{"compound": "Zn2Sn2SbAs3", "space_group": "C2, monoclinic", "system": "mobile electrons", "method": "r2SCAN+SOC", "remark": "The undoped crystal's own electrons and holes change the coefficient by 10 μV/K or more up to 10¹⁸ per cm³ at 600 K and up to 10¹⁹ at 900 K, and the second set's often at heavier doping and lower temperature too. Those values hang on the gap, and on giving electrons and holes the same relaxation time. r2SCAN usually makes a gap too narrow. HSE06 gives these bands a gap of 0.46 eV", "largest ratio of power factor to scattering time at 300 K with a thermopower of at least 100 μV/K in magnitude [×10¹⁰ W/(m K² s)]": 0.46}
{"compound": "cadmium cyanamide (CdCN2)", "space_group": "R-3m, rhombohedral", "method": "DFT (r2SCAN)", "Δa/a (%) per 1% ΔV/V": 0.47, "percent change in lattice parameter c per 1% change in volume": 0.05}
{"compound": "LiAg2VS4", "space_group": "I-42m", "method": "hybrid DFT (HSE06)", "calculated E_gap [eV]": 1.1}
{"compound": "barium aluminum telluride (BaAl2Te4)", "space_group": "Cccm, orthorhombic", "method": "hybrid DFT (HSE06)", "calculated E_gap [eV]": 2.3}
{"compound": "intermetallic Y3CuAl4", "space_group": "Pmmn, orthorhombic", "method": "DFT (r2SCAN)", "imaginary part of the dielectric constant due to interband transitions at 0.5 eV": 52, "imaginary part of the dielectric constant due to interband transitions at 0.75 eV": 52, "imaginary part of the dielectric constant due to interband transitions at 1 eV": 40, "imaginary part of the dielectric constant due to interband transitions at 1.25 eV": 27, "imaginary part of the dielectric constant due to interband transitions at 1.5 eV": 24, "imaginary part of the dielectric constant due to interband transitions at 2 eV": 18}
{"compound": "Sc4PNS2", "space_group": "P2/m, monoclinic", "method": "DFT (r2SCAN)", "C_abs/V of a small sphere in water (400–700 nm) [μm²/μm³]": 14, "C_abs/V of a small sphere in water (700–1350 nm) [μm²/μm³]": 18}
{"compound": "C5H3NI2", "space_group": "Fmm2, orthorhombic", "method": "r2SCAN+rVV10", "electron effective mass m* [m_0]": 0.92}
{"compound": "calcium molybdenum nitride (CaMoN3)", "space_group": "C2/m, monoclinic", "system": "hole transport", "method": "HSE06+SOC", "Seebeck coefficient at 600 K and a carrier concentration of 1e+18 cm⁻³ [μV K⁻¹]": 816, "Seebeck coefficient at 600 K and a carrier concentration of 1e+19 cm⁻³ [μV K⁻¹]": 618, "Seebeck coefficient at 600 K and a carrier concentration of 1e+20 cm⁻³ [μV K⁻¹]": 419, "Seebeck coefficient at 600 K and a carrier concentration of 1e+21 cm⁻³ [μV K⁻¹]": 216}
{"compound": "intermetallic Hf3CuZn3", "space_group": "Imm2, orthorhombic", "method": "DFT (r2SCAN)", "Hf 5d projected DOS at the Fermi level (states/eV per Hf atom)": 1.33, "Cu 3d projected DOS at the Fermi level (states/eV per Cu atom)": 0.18, "Zn 3d projected DOS at the Fermi level (states/eV per Zn atom)": 0.025}
{"compound": "CaCo4As2", "space_group": "P42/mnm", "method": "PBEsol+DMFT", "largest screened d-shell local moment in the paramagnetic phase [Bohr magnetons]": 0.457, "instantaneous d-shell moment (maximum over sites) [Bohr magnetons]": 1.507, "mass enhancement m*/m": 1.804}
{"compound": "MnOs", "space_group": "Pmma", "method": "DFT (r2SCAN)", "E_form [eV atom⁻¹]": -0.1}
{"compound": "α-MoB(001) grown on half-Heusler NdPdBi(100)", "method": "r2SCAN+rVV10", "shortest nearest-neighbour distance across the interface [Å]": 2.17, "interface dipole [eV]": 0.99}
{"compound": "intermetallic Ag6Au2In", "space_group": "Immm, orthorhombic", "system": "at the lattice parameters of Cu2Ag6In", "method": "r2SCAN+rVV10", "electronic DOS in a window of about ±0.2 eV centered on the Fermi energy [states/eV per atom]": 0.256}
{"compound": "intermetallic Co3Ni5", "space_group": "I-4m2, tetragonal", "method": "DFT-PBEsol", "polycrystalline transverse sound velocity [km s⁻¹]": 3.527, "Debye characteristic temperature from elastic data [K]": 536.4}
{"compound": "Ca4PbO5", "space_group": "I4", "system": "on the lattice of Sr4PbO5", "method": "DFT-PBEsol", "remark": "without LO-TO splitting", "ω_max(Γ) [cm-1]": 341}
{"compound": "Na2NiTeO6", "space_group": "P-31c, trigonal", "method": "r2SCAN+U", "ab-plane effective electron mass [m_0]": 3.2, "conduction-band effective mass along c [m_0]": 3.6}
{"compound": "tungsten nickel boride (W2NiB2)", "space_group": "Immm, orthorhombic", "method": "DFT (r2SCAN)", "(1/ρ)(dρ/dT) at 300 K [% per K]": 0.41, "77 K resistivity [μΩ·cm]": 2.7, "8 nm wire resistivity at 300 K along the best of three axes [μΩ·cm]": 42, "current-weighted carrier mean free path ℓ (300 K) [nm]": 8.3, "Drude scattering time τ at 300 K [fs]": 17, "electronic thermal conductivity κ_e at 300 K estimated using the Wiedemann-Franz law [W m-1 K-1]": 31}
{"compound": "Hf(AsO4)F", "space_group": "C2/m, monoclinic", "system": "mobile electrons", "method": "HSE06+SOC", "Seebeck coefficient at 900 K and a carrier concentration of 1e+18 cm⁻³ [μV K⁻¹]": -727, "Seebeck coefficient at 900 K and a carrier concentration of 1e+19 cm⁻³ [μV K⁻¹]": -529, "Seebeck coefficient at 900 K and a carrier concentration of 1e+20 cm⁻³ [μV K⁻¹]": -334, "Seebeck coefficient at 900 K and a carrier concentration of 1e+21 cm⁻³ [μV K⁻¹]": -154}
{"compound": "Fr2NaBiH2F4", "space_group": "I4/mmm", "method": "PET-MAD-S 1.6 (machine-learned potential)", "elastic constant C44 [GPa]": 17.01, "ν_VRH": 0.159, "polycrystalline longitudinal sound velocity [km s⁻¹]": 3.162, "polycrystalline transverse sound velocity [km s⁻¹]": 2.013, "Debye characteristic temperature from elastic data [K]": 241.7}
{"compound": "mercury cadmium telluride (HgCd2Te3)", "space_group": "Cmc21, orthorhombic", "method": "r2SCAN+SOC", "remark": "The undoped crystal's own electrons and holes change the coefficient by 10 μV/K or more up to 10¹⁸ per cm³ at 600 K and up to 10¹⁹ at 900 K, and the second set's often at heavier doping and lower temperature too. Those values, of which some even have their sign reversed, hang on the gap, and on giving electrons and holes the same relaxation time. r2SCAN usually makes a gap too narrow. HSE06 gives these bands a gap of 0.76 eV", "intrinsic a-axis conductivity per unit relaxation time (σ_a/τ) at T = 300 K [×10¹⁸ per Ω m s]": 0.00017, "intrinsic a-axis conductivity per unit relaxation time (σ_a/τ) at T = 600 K [×10¹⁸ per Ω m s]": 0.036, "intrinsic a-axis conductivity per unit relaxation time (σ_a/τ) at T = 900 K [×10¹⁸ per Ω m s]": 0.26, "intrinsic b-axis conductivity per unit relaxation time (σ_b/τ) at T = 300 K [×10¹⁸ per Ω m s]": 0.00017, "intrinsic b-axis conductivity per unit relaxation time (σ_b/τ) at T = 600 K [×10¹⁸ per Ω m s]": 0.036, "intrinsic b-axis conductivity per unit relaxation time (σ_b/τ) at T = 900 K [×10¹⁸ per Ω m s]": 0.26}
{"compound": "CdAl2S3Se", "space_group": "P1", "system": "neutral S-on-Se antisite, 35-atom cell", "method": "DFT (r2SCAN)", "average outward displacement of the defect's nearest neighbors [Å]": -0.055, "largest displacement of a host atom [Å]": 0.069}
{"compound": "intermetallic Pd2PtAg", "space_group": "R3m, rhombohedral", "method": "r2SCAN+SOC", "spin-only saturation magnetization μ₀M_s [T]": 0.11}
{"compound": "intermetallic BaPdGa", "space_group": "P213, cubic", "method": "DFT (r2SCAN)", "average volume per atom [Å3/atom]": 27}
{"compound": "zirconium tetrachloride (ZrCl4)", "space_group": "P21212, orthorhombic", "method": "hybrid DFT (HSE06)", "calculated E_gap [eV]": 3.8}
{"compound": "intermetallic YGa5", "space_group": "Cmmm, orthorhombic", "method": "DFT (r2SCAN)", "imaginary part of the dielectric constant due to interband transitions at 3 eV": 15, "imaginary part of the dielectric constant due to interband transitions at 5 eV": 4.5}
{"compound": "TiSiS", "space_group": "P4/nmm, tetragonal", "method": "hybrid DFT (HSE06)", "calculated E_gap [eV]": 0.0}
{"compound": "Sc2GeSnO6", "space_group": "R3, rhombohedral", "method": "DD-r2SCANH", "calculated lowest direct bandgap [eV]": 3.919}
{"compound": "Ca0.333Sr0.667Ta2O6", "space_group": "Pnma, orthorhombic", "system": "random solid solution", "method": "DFT (r2SCAN)", "avg. NN spacing (Sr–O) [Å]": 2.58, "avg. NN spacing (Ca–O) [Å]": 2.52}
{"compound": "Cu2CoGeSe4", "space_group": "Pmn21, orthorhombic", "method": "DFT (r2SCAN)", "mean Bader basin volume V_Bader of Cu [Å³]": 15.0, "mean Bader basin volume V_Bader of Co [Å³]": 14.4, "mean Bader basin volume V_Bader of Ge [Å³]": 16.4, "mean Bader basin volume V_Bader of Se [Å³]": 27.5}
{"compound": "intermetallic Pd2Pt3", "space_group": "I4/mmm, tetragonal", "method": "DFT (r2SCAN)", "4d orbital population per Pd atom (occupied states)": 9.2, "occupied Pd 4d band centre relative to E_F [eV]": -2.82, "5d orbital population per Pt atom (occupied states)": 8.9, "occupied Pt 5d band centre relative to E_F [eV]": -3.22}
{"compound": "Mg9Si5", "space_group": "P63/m", "method": "r2SCAN+SOC", "remark": "The undoped crystal's own electrons and holes change the coefficient by 10 μV/K or more up to 10¹⁹ per cm³ at 300 K, up to 10¹⁹ at 600 K and up to 10²⁰ at 900 K, and the second set's often at heavier doping and lower temperature too. Those values, of which some even have their sign reversed, hang on the gap, and on giving electrons and holes the same relaxation time. r2SCAN usually makes a gap too narrow. HSE06 gives these bands a gap of 0.17 eV", "intrinsic Seebeck coefficient at 600 K with DOS scattering [μV K⁻¹]": 26, "intrinsic Seebeck coefficient at 900 K with DOS scattering [μV K⁻¹]": 24}
{"compound": "TeSeF", "space_group": "P-1, triclinic", "system": "300 K", "method": "r2SCAN+rVV10", "50% thermal conductivity accumulation frequency [cm-1]": 51, "90% thermal conductivity accumulation frequency [cm-1]": 134}